We ran r2SCAN with spin–orbit coupling on conduction-band electrons in Ba5B4O10F2 (C2/c) and found that its absolute Seebeck coefficient S(T = 300 K) at doping level N = 1e+18 cm⁻³ is -520 μV/K, its absolute Seebeck coefficient S(T = 300 K) at doping level N = 1e+19 cm⁻³ is -328 μV/K, its absolute Seebeck coefficient S(T = 300 K) at doping level N = 1e+20 cm⁻³ is -169 μV/K and its absolute Seebeck coefficient S(T = 300 K) at doping level N = 1e+21 cm⁻³ is -32 μV/K.
When conduction-band electrons in Rb2Si2O5 (C2/c) is calculated with HSE06 with spin–orbit coupling, the absolute Seebeck coefficient S(T = 300 K) at doping level N = 1e+18 cm⁻³ is -397 μV/K and the absolute Seebeck coefficient S(T = 300 K) at doping level N = 1e+19 cm⁻³ is -208 μV/K.
When conduction-band electrons in Ba2TiSi2O8 (P4bm) is calculated with HSE06 with spin–orbit coupling, the absolute Seebeck coefficient S(T = 300 K) at doping level N = 1e+18 cm⁻³ is -690 μV/K, the absolute Seebeck coefficient S(T = 300 K) at doping level N = 1e+19 cm⁻³ is -492 μV/K, the absolute Seebeck coefficient S(T = 300 K) at doping level N = 1e+20 cm⁻³ is -294 μV/K and the absolute Seebeck coefficient S(T = 300 K) at doping level N = 1e+21 cm⁻³ is -99 μV/K.
We ran r2SCAN with spin–orbit coupling on holes in BaLaCuS3 (Pnma) (remark: The undoped crystal's own electrons and holes change the coefficient by 10 μV/K or more up to 10¹⁸ per cm³ at 900 K, and the second set's often at heavier doping and lower temperature too. Those values hang on the gap, and on giving electrons and holes the same relaxation time. r2SCAN usually makes a gap too narrow) and found that its absolute Seebeck coefficient S(T = 300 K) at doping level N = 1e+18 cm⁻³ is 567 μV/K, its absolute Seebeck coefficient S(T = 300 K) at doping level N = 1e+19 cm⁻³ is 373 μV/K, its absolute Seebeck coefficient S(T = 300 K) at doping level N = 1e+20 cm⁻³ is 205 μV/K and its absolute Seebeck coefficient S(T = 300 K) at doping level N = 1e+21 cm⁻³ is 123 μV/K.
When holes in Ca2PO3N (Pnma) is calculated with r2SCAN with spin–orbit coupling, the absolute Seebeck coefficient S(T = 300 K) at doping level N = 1e+18 cm⁻³ is 594 μV/K, the absolute Seebeck coefficient S(T = 300 K) at doping level N = 1e+19 cm⁻³ is 396 μV/K, the absolute Seebeck coefficient S(T = 300 K) at doping level N = 1e+20 cm⁻³ is 203 μV/K and the absolute Seebeck coefficient S(T = 300 K) at doping level N = 1e+21 cm⁻³ is 62 μV/K.
When conduction-band electrons in Ba3LaIrO6 (R-3c) is calculated with HSE06 with spin–orbit coupling, the absolute Seebeck coefficient S(T = 300 K) at doping level N = 1e+18 cm⁻³ is -551 μV/K, the absolute Seebeck coefficient S(T = 300 K) at doping level N = 1e+19 cm⁻³ is -354 μV/K, the absolute Seebeck coefficient S(T = 300 K) at doping level N = 1e+20 cm⁻³ is -166 μV/K and the absolute Seebeck coefficient S(T = 300 K) at doping level N = 1e+21 cm⁻³ is -41 μV/K.
We ran HSE06 with spin–orbit coupling on conduction-band electrons in Mg2ZrO4 (C2/m) and found that its absolute Seebeck coefficient S(T = 300 K) at doping level N = 1e+18 cm⁻³ is -478 μV/K, its absolute Seebeck coefficient S(T = 300 K) at doping level N = 1e+19 cm⁻³ is -284 μV/K, its absolute Seebeck coefficient S(T = 300 K) at doping level N = 1e+20 cm⁻³ is -119 μV/K and its absolute Seebeck coefficient S(T = 300 K) at doping level N = 1e+21 cm⁻³ is -49 μV/K.
We ran HSE06 with spin–orbit coupling on electrons in corundum-type Mg4Ta2O9 (P-3c1) and found that its absolute Seebeck coefficient S(T = 300 K) at doping level N = 1e+18 cm⁻³ is -528 μV/K and its absolute Seebeck coefficient S(T = 300 K) at doping level N = 1e+19 cm⁻³ is -333 μV/K.
When holes in beta-SnSe is calculated with r2SCAN with spin–orbit coupling (remark: The undoped crystal's own electrons and holes change the coefficient by 10 μV/K or more up to 10¹⁸ per cm³ at 600 K and up to 10¹⁹ at 900 K, and the second set's often at heavier doping and lower temperature too. Those values hang on the gap, and on giving electrons and holes the same relaxation time. r2SCAN usually makes a gap too narrow. HSE06 gives these bands a gap of 0.45 eV), the absolute Seebeck coefficient S(T = 300 K) at doping level N = 1e+18 cm⁻³ is 322 μV/K, the absolute Seebeck coefficient S(T = 300 K) at doping level N = 1e+19 cm⁻³ is 164 μV/K, the absolute Seebeck coefficient S(T = 300 K) at doping level N = 1e+20 cm⁻³ is 86 μV/K and the absolute Seebeck coefficient S(T = 300 K) at doping level N = 1e+21 cm⁻³ is 23 μV/K.
We ran HSE06 with spin–orbit coupling on holes in AgCuZnGeTe4 (I-4) and found that its absolute Seebeck coefficient S(T = 300 K) at doping level N = 1e+18 cm⁻³ is 335 μV/K, its absolute Seebeck coefficient S(T = 300 K) at doping level N = 1e+19 cm⁻³ is 208 μV/K, its absolute Seebeck coefficient S(T = 300 K) at doping level N = 1e+20 cm⁻³ is 79 μV/K and its absolute Seebeck coefficient S(T = 300 K) at doping level N = 1e+21 cm⁻³ is 28 μV/K.
We ran r2SCAN with spin–orbit coupling on conduction-band electrons in Mg6SiO8 (Fm-3m) and found that its absolute Seebeck coefficient S(T = 300 K) at doping level N = 1e+18 cm⁻³ is -374 μV/K, its absolute Seebeck coefficient S(T = 300 K) at doping level N = 1e+19 cm⁻³ is -186 μV/K and its absolute Seebeck coefficient S(T = 300 K) at doping level N = 1e+20 cm⁻³ is -55 μV/K.
When conduction-band electrons in monoclinic AlNbO4 is calculated with HSE06 with spin–orbit coupling, the absolute Seebeck coefficient S(T = 300 K) at doping level N = 1e+18 cm⁻³ is -631 μV/K, the absolute Seebeck coefficient S(T = 300 K) at doping level N = 1e+19 cm⁻³ is -433 μV/K, the absolute Seebeck coefficient S(T = 300 K) at doping level N = 1e+20 cm⁻³ is -238 μV/K and the absolute Seebeck coefficient S(T = 300 K) at doping level N = 1e+21 cm⁻³ is -66 μV/K.
When conduction-band electrons in Tl2CO3 (C2/m) is calculated with r2SCAN with spin–orbit coupling, the absolute Seebeck coefficient S(T = 300 K) at doping level N = 1e+18 cm⁻³ is -499 μV/K, the absolute Seebeck coefficient S(T = 300 K) at doping level N = 1e+19 cm⁻³ is -303 μV/K, the absolute Seebeck coefficient S(T = 300 K) at doping level N = 1e+20 cm⁻³ is -128 μV/K and the absolute Seebeck coefficient S(T = 300 K) at doping level N = 1e+21 cm⁻³ is -49 μV/K.
When holes in BiAsTe3 (P2_1/m) is calculated with r2SCAN with spin–orbit coupling (remark: The undoped crystal's own electrons and holes change the coefficient by 10 μV/K or more up to 10¹⁸ per cm³ at 300 K, up to 10²⁰ at 600 K and up to 10²⁰ at 900 K, and the second set's often at heavier doping and lower temperature too. Those values, of which some even have their sign reversed, hang on the gap, and on giving electrons and holes the same relaxation time. r2SCAN usually makes a gap too narrow. HSE06 gives these bands a gap of 0.40 eV), the absolute Seebeck coefficient S(T = 300 K) at doping level N = 1e+18 cm⁻³ is 506 μV/K, the absolute Seebeck coefficient S(T = 300 K) at doping level N = 1e+19 cm⁻³ is 369 μV/K, the absolute Seebeck coefficient S(T = 300 K) at doping level N = 1e+20 cm⁻³ is 188 μV/K and the absolute Seebeck coefficient S(T = 300 K) at doping level N = 1e+21 cm⁻³ is 60 μV/K.
When electrons in Sr4Bi2O (I4mm) is calculated with r2SCAN with spin–orbit coupling (remark: The undoped crystal's own electrons and holes change the coefficient by 10 μV/K or more up to 10¹⁸ per cm³ at 900 K, and the second set's often at heavier doping and lower temperature too. Those values hang on the gap, and on giving electrons and holes the same relaxation time. r2SCAN usually makes a gap too narrow. HSE06 gives these bands a gap of 0.88 eV), the absolute Seebeck coefficient S(T = 300 K) at doping level N = 1e+18 cm⁻³ is -333 μV/K, the absolute Seebeck coefficient S(T = 300 K) at doping level N = 1e+19 cm⁻³ is -154 μV/K and the absolute Seebeck coefficient S(T = 300 K) at doping level N = 1e+20 cm⁻³ is -52 μV/K.
We ran HSE06 with spin–orbit coupling on conduction-band electrons in MgSe2O5 (Pbcn) and found that its absolute Seebeck coefficient S(T = 300 K) at doping level N = 1e+18 cm⁻³ is -525 μV/K, its absolute Seebeck coefficient S(T = 300 K) at doping level N = 1e+19 cm⁻³ is -329 μV/K and its absolute Seebeck coefficient S(T = 300 K) at doping level N = 1e+20 cm⁻³ is -147 μV/K.
We ran r2SCAN with spin–orbit coupling on holes in BeSe (P4_2/mnm) and found that its absolute Seebeck coefficient S(T = 300 K) at doping level N = 1e+18 cm⁻³ is 495 μV/K, its absolute Seebeck coefficient S(T = 300 K) at doping level N = 1e+19 cm⁻³ is 302 μV/K, its absolute Seebeck coefficient S(T = 300 K) at doping level N = 1e+20 cm⁻³ is 140 μV/K and its absolute Seebeck coefficient S(T = 300 K) at doping level N = 1e+21 cm⁻³ is 44 μV/K.
When holes in Ca2GaAlO5 (Ima2) is calculated with HSE06 with spin–orbit coupling, the absolute Seebeck coefficient S(T = 300 K) at doping level N = 1e+18 cm⁻³ is 588 μV/K, the absolute Seebeck coefficient S(T = 300 K) at doping level N = 1e+19 cm⁻³ is 389 μV/K, the absolute Seebeck coefficient S(T = 300 K) at doping level N = 1e+20 cm⁻³ is 192 μV/K and the absolute Seebeck coefficient S(T = 300 K) at doping level N = 1e+21 cm⁻³ is 38 μV/K.
We ran HSE06 with spin–orbit coupling on holes in Sr4P2Te (Fd-3m) and found that its absolute Seebeck coefficient S(T = 300 K) at doping level N = 1e+18 cm⁻³ is 710 μV/K, its absolute Seebeck coefficient S(T = 300 K) at doping level N = 1e+19 cm⁻³ is 511 μV/K, its absolute Seebeck coefficient S(T = 300 K) at doping level N = 1e+20 cm⁻³ is 313 μV/K and its absolute Seebeck coefficient S(T = 300 K) at doping level N = 1e+21 cm⁻³ is 112 μV/K.
We ran HSE06 with spin–orbit coupling on holes in LaPO4 (P2_1/c) and found that its absolute Seebeck coefficient S(T = 300 K) at doping level N = 1e+18 cm⁻³ is 650 μV/K, its absolute Seebeck coefficient S(T = 300 K) at doping level N = 1e+19 cm⁻³ is 453 μV/K, its absolute Seebeck coefficient S(T = 300 K) at doping level N = 1e+20 cm⁻³ is 264 μV/K and its absolute Seebeck coefficient S(T = 300 K) at doping level N = 1e+21 cm⁻³ is 119 μV/K.
We ran HSE06 with spin–orbit coupling on conduction-band electrons in Ba2Ca2P2S (I4/mmm) and found that its absolute Seebeck coefficient S(T = 300 K) at doping level N = 1e+18 cm⁻³ is -384 μV/K, its absolute Seebeck coefficient S(T = 300 K) at doping level N = 1e+19 cm⁻³ is -197 μV/K and its absolute Seebeck coefficient S(T = 300 K) at doping level N = 1e+20 cm⁻³ is -66 μV/K.
We ran HSE06 with spin–orbit coupling on electrons in Bi2WO4(TeO3)2 (C2/c) and found that its absolute Seebeck coefficient S(T = 300 K) at doping level N = 1e+18 cm⁻³ is -583 μV/K, its absolute Seebeck coefficient S(T = 300 K) at doping level N = 1e+19 cm⁻³ is -386 μV/K and its absolute Seebeck coefficient S(T = 300 K) at doping level N = 1e+20 cm⁻³ is -197 μV/K.
We ran r2SCAN with spin–orbit coupling on conduction-band electrons in Zn4B6O12Se (I-43m) and found that its absolute Seebeck coefficient S(T = 300 K) at doping level N = 1e+18 cm⁻³ is -398 μV/K, its absolute Seebeck coefficient S(T = 300 K) at doping level N = 1e+19 cm⁻³ is -208 μV/K and its absolute Seebeck coefficient S(T = 300 K) at doping level N = 1e+20 cm⁻³ is -66 μV/K.
We ran HSE06 with spin–orbit coupling on holes in Pb4Zr3TiO12 (Cm) and found that its absolute Seebeck coefficient S(T = 300 K) at doping level N = 1e+18 cm⁻³ is 556 μV/K, its absolute Seebeck coefficient S(T = 300 K) at doping level N = 1e+19 cm⁻³ is 359 μV/K, its absolute Seebeck coefficient S(T = 300 K) at doping level N = 1e+20 cm⁻³ is 173 μV/K and its absolute Seebeck coefficient S(T = 300 K) at doping level N = 1e+21 cm⁻³ is 63 μV/K.
We ran HSE06 with spin–orbit coupling on holes in K2PbCr2O8 (R-3m) (remark: The holes are so heavy that they may hop rather than move in bands, which the calculation assumes) and found that its absolute Seebeck coefficient S(T = 300 K) at doping level N = 1e+18 cm⁻³ is 793 μV/K, its absolute Seebeck coefficient S(T = 300 K) at doping level N = 1e+19 cm⁻³ is 595 μV/K, its absolute Seebeck coefficient S(T = 300 K) at doping level N = 1e+20 cm⁻³ is 396 μV/K and its absolute Seebeck coefficient S(T = 300 K) at doping level N = 1e+21 cm⁻³ is 194 μV/K.
We ran r2SCAN with spin–orbit coupling on electrons in K2U2O7 (P21/c) and found that its absolute Seebeck coefficient S(T = 300 K) at doping level N = 1e+18 cm⁻³ is -619 μV/K, its absolute Seebeck coefficient S(T = 300 K) at doping level N = 1e+19 cm⁻³ is -421 μV/K, its absolute Seebeck coefficient S(T = 300 K) at doping level N = 1e+20 cm⁻³ is -223 μV/K and its absolute Seebeck coefficient S(T = 300 K) at doping level N = 1e+21 cm⁻³ is -41 μV/K.
We ran r2SCAN with spin–orbit coupling on holes in SrYAgS3 (C2/m) and found that its absolute Seebeck coefficient S(T = 300 K) at doping level N = 1e+18 cm⁻³ is 513 μV/K, its absolute Seebeck coefficient S(T = 300 K) at doping level N = 1e+19 cm⁻³ is 316 μV/K, its absolute Seebeck coefficient S(T = 300 K) at doping level N = 1e+20 cm⁻³ is 128 μV/K and its absolute Seebeck coefficient S(T = 300 K) at doping level N = 1e+21 cm⁻³ is 10 μV/K.
We ran r2SCAN with spin–orbit coupling on conduction-band electrons in Al2O3 (C2/m) and found that its absolute Seebeck coefficient S(T = 300 K) at doping level N = 1e+18 cm⁻³ is -385 μV/K, its absolute Seebeck coefficient S(T = 300 K) at doping level N = 1e+19 cm⁻³ is -196 μV/K and its absolute Seebeck coefficient S(T = 300 K) at doping level N = 1e+20 cm⁻³ is -60 μV/K.
When holes in ordered Ge0.25Si0.75O2 (P3_221) is calculated with HSE06 with spin–orbit coupling (remark: The holes are so heavy that they may hop rather than move in bands, which the calculation assumes), the absolute Seebeck coefficient S(T = 300 K) at doping level N = 1e+18 cm⁻³ is 776 μV/K, the absolute Seebeck coefficient S(T = 300 K) at doping level N = 1e+19 cm⁻³ is 577 μV/K, the absolute Seebeck coefficient S(T = 300 K) at doping level N = 1e+20 cm⁻³ is 380 μV/K and the absolute Seebeck coefficient S(T = 300 K) at doping level N = 1e+21 cm⁻³ is 194 μV/K.
When conduction-band electrons in Li2SnS3 (C2/c) is calculated with HSE06 with spin–orbit coupling, the absolute Seebeck coefficient S(T = 300 K) at doping level N = 1e+18 cm⁻³ is -509 μV/K, the absolute Seebeck coefficient S(T = 300 K) at doping level N = 1e+19 cm⁻³ is -314 μV/K, the absolute Seebeck coefficient S(T = 300 K) at doping level N = 1e+20 cm⁻³ is -147 μV/K and the absolute Seebeck coefficient S(T = 300 K) at doping level N = 1e+21 cm⁻³ is -59 μV/K.
We ran r2SCAN with spin–orbit coupling on conduction-band electrons in ordered In0.25Ga1.75O3 (P-1) and found that its absolute Seebeck coefficient S(T = 300 K) at doping level N = 1e+18 cm⁻³ is -319 μV/K, its absolute Seebeck coefficient S(T = 300 K) at doping level N = 1e+19 cm⁻³ is -140 μV/K and its absolute Seebeck coefficient S(T = 300 K) at doping level N = 1e+20 cm⁻³ is -37 μV/K.
When holes in RbKS (Pnma) is calculated with HSE06 with spin–orbit coupling, the absolute Seebeck coefficient S(T = 300 K) at doping level N = 1e+18 cm⁻³ is 662 μV/K, the absolute Seebeck coefficient S(T = 300 K) at doping level N = 1e+19 cm⁻³ is 465 μV/K, the absolute Seebeck coefficient S(T = 300 K) at doping level N = 1e+20 cm⁻³ is 274 μV/K and the absolute Seebeck coefficient S(T = 300 K) at doping level N = 1e+21 cm⁻³ is 122 μV/K.